Computed values

According to r2SCAN meta-GGA, Ti2ReNi9 [No. 166] has a total magnetic moment per formula unit of 0.00 μB.
According to r2SCAN meta-GGA, LaCoZn [No. 12] has a net magnetic moment per f.u. of 0.00 μB.
At the DFT (PBE) level, stannite-type copper iron tin selenide shows a magnetic moment per formula unit of 0.00 μB.
According to r2SCAN+U, KBa5BiZn3Ge5O21 [P21] has a total spin moment per formula unit of 0.00 μB.
According to r2SCAN+rVV10, LiCdBSe3 [No. 9] has a total spin moment of 0.00 μB per formula unit.
At the r2SCAN meta-GGA level, BaZn [No. 221] shows a magnetic moment of 0.00 μB per formula unit.
At the DFT (PBE) level, perovskite yttrium orthoscandate shows a net moment of 0.00 μB/formula unit.
According to r2SCAN meta-GGA, AgGaGe2Se6 [No. 9] has a net magnetic moment of 0.00 μB/formula unit.
At the r2SCAN+D4 level, Nb2Te [C2/m] shows a net moment per formula unit of 0.00 μB.
According to revTPSS, Cu5Ge2 [No. 63] has a magnetic moment of 0.00 μB per formula unit.
At the r2SCAN meta-GGA level, CaMgGa3 [No. 119] shows a net magnetic moment per f.u. of 0.00 μB.
According to r2SCAN meta-GGA, Sr2Ru3O12 [No. 88] (remark: the magnetic order is undecided) has a net moment of 4.00 μB/formula unit.
At the DFT (PBEsol) level, ScTiCu2 [No. 123] (remark: other calculations of this phase find no net moment) shows a total spin moment of 0.62 μB/formula unit.
According to HSE06 hybrid DFT, t-lanthanum orthovanadate has a net magnetic moment per f.u. of 0.00 μB.
At the r2SCAN+rVV10 level, CeZr6O14 [No. 25] shows a magnetic moment of 0.00 μB/formula unit.
At the r2SCAN meta-GGA level, CuAl2-type Ta2Ni [No. 140] shows a total magnetic moment of 0.00 μB per formula unit.